DFT (r2SCAN) predicts that LiLu₂AgMg₈S₁₂ (space group Pm, No. 6) has a formation enthalpy of -1.69 eV atom⁻¹.

r²SCAN+rVV10 predicts that CsNaLiSb (space group P2₁/m, No. 11) has a computed bandgap of 1.05 eV.

DFT (r2SCAN) predicts that MoCoAs (space group Pnma) has a saturation magnetization of 0.019 T and a spin polarization at the Fermi level of 37 %.

r²SCAN+rVV10 predicts that the (121) surface plane of ordered Mg₀.₈Cd₀.₂Se (space group I4̄, No. 82) (remark: may be polar) has a surface energy per unit area of 0.79 J/m².